| formula | space group | method | result |
|---|---|---|---|
| NaFeMo2O8 | C2/c | r2SCAN+U | shear elastic modulus 21.2 GPa; Young's modulus E 53.8 GPa; Poisson's ratio ν 0.27; density 3.73 g/cm³; K 33.5 GPa; universal anisotropy index (5G_V/GR + KV/KR − 6) 1.1 |
| Y2Si | Cmcm, orthorhombic | r2SCAN meta-GGA | shear elastic modulus 38 GPa; Young's modulus E 96 GPa |
| Ga5As3Se3 | Cm, monoclinic | r2SCAN meta-GGA | shear elastic modulus 34 GPa; Young's modulus E 84 GPa |
| Gd2B3C2 | Cmmm | r2SCAN meta-GGA | shear elastic modulus 65.0 GPa; Young's modulus E 170 GPa; Poisson's ratio ν 0.31; density 7.07 g/cm³; K 146 GPa; universal anisotropy index (5G_V/GR + KV/KR − 6) 10 |